First-principles data

[r2SCAN meta-GGA] Mg2PtIrO8 (Cmmm, no. 65): volume = 10.9 Å³/atom
[r2SCAN meta-GGA] Fr2PdF4 (P4/mmm, no. 123): electrons per atom (filled shells, Pd 4d) = 8.4, band centre from the valence band top (filled shells, Pd 4d) = -1.27 eV, electrons per atom (filled shells, F 2p) = 5.7, band centre from the valence band top (filled shells, F 2p) = -3.45 eV
[r2SCAN+D3(BJ)] TaWV2Se8 (Imm2, no. 44), ferromagnetic order: volume = 20.7 Å³/atom
[r2SCAN meta-GGA] Fr2DyAgF6 (Fm-3m, no. 225): formation energy = -3.20 eV/atom
[r2SCAN+rVV10] Sn0.73W0.19In0.08O2.15 glass (remark: a learned potential made the glass): electronic dielectric constant = 4.02, static dielectric constant = 12.8
[r2SCAN+U] BaCaCrF7 (P2/c, no. 13): volume = 14.0 Å³/atom
[r2SCAN meta-GGA] LaEr3S6 (P2_1/m, no. 11): mean on site force constant (La) = 118 N/m, mean on site force constant (Er) = 137 N/m, mean on site force constant (S) = 110 N/m
[r2SCAN+rVV10] Y3SbAs2 (P-3m1, no. 164): resistivity times mean free path along worst axis = 70.7 ×10⁻¹⁶ Ω m²